cubic Sc2O3 (Ia-3), N on O's site | r²SCAN with HSE06 band edges (remark: further charges may be stable) | transition level ε(3+/2+) measured down from the CBM: 4.70 eV | transition level ε(2+/0) measured from the VBM: 1.64 eV | transition level ε(2+/0) measured down from the CBM: 4.06 eV | transition level ε(0/−) measured from the VBM: 2.15 eV | transition level ε(0/−) measured down from the CBM: 3.54 eV